- BaPdF5 (space group C2/c): r2SCAN magnetic moment 0.00 μB/formula unit
- tetragonal GeVO4 (space group No. 109): r2SCAN magnetic moment 0.00 μB/formula unit
- monoclinic Sc6Ge (space group No. 12): r2SCAN magnetic moment 0.00 μB/formula unit
- monoclinic NbMo2O6 (space group No. 7): r2SCAN+U magnetic moment 0.00 μB/formula unit
- Mn2B2Al MAB phase (space group Cmmm): PBEsol (remark: other calculations of this phase find no net moment) magnetic moment 0.70 μB/formula unit
- tetragonal CaTb3Y12N16 (space group No. 123): r2SCAN (remark: 4f moments left out) magnetic moment 0.00 μB/formula unit
- CrRhPd6 (space group P4/mmm): r2SCAN magnetic moment 1.14 μB/formula unit
- Ag2MnGaTe4 (space group I-4): r2SCAN magnetic moment 4.0 μB/formula unit